Calculated properties

With r2SCAN, we obtain for Ga8As7N (space group F-43m, No. 216) (T = 600 K) a median MFP of heat-carrying phonons of 65 nm, a median vg of heat-carrying phonons of 2.5 km s⁻¹ and a thermal-conductivity-weighted median phonon lifetime of 27 ps.
Calculations on Mg4ZnSe5 (space group R3m) (at 300 K) with r2SCAN+rVV10 yield a median MFP of heat-carrying phonons of 69 nm, a median vg of heat-carrying phonons of 2.3 km s⁻¹ and a thermal-conductivity-weighted median phonon lifetime of 31 ps.
Calculations on moganite (SiO2) (space group C2/c, No. 15) (T = 600 K) with r2SCAN yield a median MFP of heat-carrying phonons of 2.5 nm, a median vg of heat-carrying phonons of 3.3 km s⁻¹ and a thermal-conductivity-weighted median phonon lifetime of 0.85 ps.
Calculations on RbAu(SO4)2 (space group P-1) (at 300 K) with r2SCAN yield a median MFP of heat-carrying phonons of 3.1 nm, a median vg of heat-carrying phonons of 1.7 km s⁻¹ and a thermal-conductivity-weighted median phonon lifetime of 2.3 ps.
With r2SCAN+rVV10, we obtain for Ba6SbP3 (space group P21/m) (at 300 K) a median MFP of heat-carrying phonons of 16 nm, a median vg of heat-carrying phonons of 1.4 km s⁻¹ and a thermal-conductivity-weighted median phonon lifetime of 10 ps.
With r2SCAN, we obtain for La2MoSiO8 (space group P21/c) (at 600 K) a median MFP of heat-carrying phonons of 3.8 nm, a median vg of heat-carrying phonons of 2.4 km s⁻¹ and a thermal-conductivity-weighted median phonon lifetime of 1.5 ps.
Calculations on MgGaAlSe4 (space group I-4) (at 600 K) with r2SCAN+rVV10 yield a median MFP of heat-carrying phonons of 41 nm, a median vg of heat-carrying phonons of 2.3 km s⁻¹ and a thermal-conductivity-weighted median phonon lifetime of 16 ps.
With r2SCAN+rVV10, we obtain for chalcostibite-type CuSbSe2 (T = 300 K) a median MFP of heat-carrying phonons of 47 nm, a median vg of heat-carrying phonons of 1.7 km s⁻¹ and a thermal-conductivity-weighted median phonon lifetime of 22 ps.
Calculations on AlSe (space group P-6m2) (at 300 K) with r2SCAN+rVV10 yield a median MFP of heat-carrying phonons of 100 nm, a median vg of heat-carrying phonons of 2.4 km s⁻¹ and a thermal-conductivity-weighted median phonon lifetime of 38 ps.
With r2SCAN+U, we obtain for NiAlCrO4 (space group P41) (at 300 K) a median MFP of heat-carrying phonons of 35 nm, a median vg of heat-carrying phonons of 3.9 km s⁻¹ and a thermal-conductivity-weighted median phonon lifetime of 7.5 ps.
With r2SCAN+U, we obtain for MnLi2O2 (space group P-3m1, No. 164) (T = 300 K) a median MFP of heat-carrying phonons of 21 nm, a median vg of heat-carrying phonons of 4.2 km s⁻¹ and a thermal-conductivity-weighted median phonon lifetime of 5.1 ps.
With r2SCAN, we obtain for BaGaPO (space group P3m1) (at 600 K) a median MFP of heat-carrying phonons of 11 nm, a median vg of heat-carrying phonons of 2.3 km s⁻¹ and a thermal-conductivity-weighted median phonon lifetime of 4.5 ps.